Computed values

TmCuB$_{5}$O$_{10}$ (space group #72) was studied in r2SCAN meta-GGA, where its rms displacement at 298 K (B, a) equals 0.084 Å, its rms displacement at 298 K (B, b) equals 0.068 Å, its rms displacement at 298 K (B, c) equals 0.062 Å, its rms displacement at 298 K (O, a) equals 0.106 Å, its rms displacement at 298 K (O, b) equals 0.079 Å and its rms displacement at 298 K (O, c) equals 0.070 Å.

Bi$_{2}$O(SeO$_{4}$)$_{2}$ (space group #2) was studied in HSE06 hybrid DFT, where its theoretical band gap equals 4.54 eV.

Within r2SCAN meta-GGA, the (114) face of Ca$_{3}$Ag$_{4}$Ge$_{4}$ (space group #71) (top layer Ag, then Ge) is found to have an outer atoms move out from slab middle (Ag) of -0.63 Å.

Within r2SCAN meta-GGA, Cs$_{2}$SrCd$_{2}$S$_{4}$ (space group #12) (remark: without LO-TO splitting) is found to have a highest zone-center phonon of 290 cm-1.

Within r²SCAN shifted to the HSE06 gap, BaGa2O4 (space group P63) is found to have a refractive index at long wavelengths of 1.76, an electronic permittivity of 3.08, a refractive index at 589 nm of 1.78, a birefringence at long wavelengths of 0.027, a birefringence at 589 nm of 0.029 and a Abbe number of 42.

Within RPBE, AsI3 (space group R-3) (remark: it relaxed far from the starting structure) is found to have a formation energy of -0.23 eV/atom. In the lab, AsI3 (R-3) shows a formation enthalpy of -58.2 kJ/mol (D0_5, trigonal, 298 K).

Within r²SCAN+SOC, InLaPt$_{4}$ (space group #216) is found to have a theoretical band gap of 0.00 eV.

Within r²SCAN+rVV10, a Ti$_{3}$Ge(100)/SmRh(110) stack is found to have a work of separation of 3.00 J/m², a shortest distance across of 2.48 Å and a contact potential of 0.42 eV.

ordered W$_{0.75}$Mo$_{0.25}$S$_{2}$ (space group #187) was studied in r²SCAN and r²SCAN+rVV10 (remark: signs depend on the cell's orientation), where its ions' part of the Pockels coefficient (r22) equals 0.02 pm/V.

Within r2SCAN meta-GGA, boron nitride (space group #194) (remark: a coarse k-mesh leaves it low) is found to have an electronic permittivity of 3.9. In the lab, BN (zincblende, F-43m) shows an electronic permittivity of 4.5.

Within r²SCAN+U, potassium manganate(V) (space group #198) is found to have a density of 2.84 g/cm³. In the lab, K3MnO4 (phase not stated) shows a density of 2.78 g/cm³.

RbMoSbO6 (space group Ima2) was studied in an optimally tuned hybrid with spin-orbit coupling, where its theoretical band gap equals 4.68 eV.